Ag2Cd3HgAl2S8 [Pm] / PET-OMat-S (machine-learned potential) / cell volume V (16 atoms): 385.7 Å³ / volume per atom: 24.11 Å³
Zn2Si2PAs3 [C2] / PET-OMat-S (machine-learned potential) / cell volume V: 343.3 Å³ / number of atoms in the cell: 16
Ba2Pt3CuSn4 [P-4m2] / PET-OMAD-S (machine-learned potential) / cell volume V (10 atoms): 235.4 Å³
Fe3Al2 [Fdd2] / r²SCAN / cell volume V: 506.4 Å³ / number of formula units Z: 8 / volume per atom: 12.66 Å³
Nb4Fe4Sb3As [P-43m] / revTPSS / cell volume V: 199.9 Å³ / number of atoms in the cell: 12
CdHgS2 [Cmmm] / GGA-PBEsol / cell volume V (16 atoms): 423.6 Å³
Na2Li2Se3S [P3m1] / GGA-PBE / cell volume V: 177.7 Å³ / number of atoms in the cell: 8
Hf4Ni15Sn [P4/mmm] / r²SCAN / cell volume V (20 atoms): 251.6 Å³
WFeGe [F-43m] / r²SCAN / cell volume V: 174.6 Å³ / number of formula units Z: 4 / volume per atom: 14.55 Å³
PbSnSe2 [R-3m] / LAK / cell volume V (hexagonal axes): 364.6 Å³ / number of atoms in the cell: 12
YPd4Au3 [Pmma] / r²SCAN / cell volume V: 273.6 Å³ / number of formula units Z: 2
barium uranate [Pbcm] / r²SCAN / cell volume V (24 atoms): 389.5 Å³
InAl5As4Bi2 [P3m1] / r²SCAN / cell volume V: 318.5 Å³ / number of formula units Z: 1 / volume per atom: 26.54 Å³
LiFe6Ge5 [R-3m] / r²SCAN / cell volume V (hexagonal axes, Z = 6): 964.8 Å³ / volume per atom: 13.40 Å³
PbCdSnTe3 [P3m1] / r²SCAN+SOC / cell volume V: 190.4 Å³ / number of formula units Z: 1
V2AgGa [P4/mmm] / GGA-PBEsol / cell volume V: 56.45 Å³ / number of formula units Z: 1
BaLa2SnO6 [R-3] / LDA / cell volume V (hexagonal axes): 487.2 Å³ / number of atoms in the cell: 30
TaRh6In5 [Cmmm] / GGA-PBEsol / cell volume V: 387.4 Å³ / number of atoms in the cell: 24 / volume per atom: 16.14 Å³
BaCaTaNbO6 [F-43m] / SCAN+rVV10 / cell volume V (40 atoms): 526.4 Å³
LiZrPtGa [F-43m] / PET-OMat-S+D3(BJ) (machine-learned potential) / cell volume V (16 atoms): 245.5 Å³ / volume per atom: 15.35 Å³
Mn4Pd [I4/m] / r²SCAN / cell volume V (10 atoms): 146.9 Å³ / volume per atom: 14.69 Å³
IrSnSe [P21/c] / HSE / cell volume V (12 atoms): 240.4 Å³
Al5SbAs4 [Imm2] / r²SCAN+rVV10 / cell volume V (20 atoms): 478.0 Å³ / volume per atom: 23.90 Å³
CuAu-type copper indium telluride / LDA / cell volume V: 113.8 Å³ / number of formula units Z: 1 / volume per atom: 28.45 Å³
LiOH [P4/nmm] / r²SCAN0 / cell volume V (6 atoms): 52.32 Å³ / volume per atom: 8.720 Å³
LiOsB [Fddd] / r²SCAN / cell volume V: 587.5 Å³ / number of atoms in the cell: 48
Ti3Mo2Ga3H [C2/m] / r²SCAN / cell volume V: 504.7 Å³ / number of formula units Z: 4
K3MnGa2O6(OH)4 [P1] / r²SCAN / cell volume V (Z = 1): 286.0 Å³
LiLuNiSn [F-43m] / GGA-PBEsol / cell volume V (Z = 4): 259.6 Å³
Mo2Se3Te [P-6m2] / HSE06+D3(BJ) / cell volume V: 237.5 Å³ / number of formula units Z: 2
Al4Si3 [R-3m] / r²SCAN / cell volume V (hexagonal axes): 443.1 Å³ / number of atoms in the cell: 21 / volume per atom: 21.10 Å³
rocksalt magnesium telluride / HSE12 / cell volume V: 208.1 Å³ / number of atoms in the cell: 8 / volume per atom: 26.01 Å³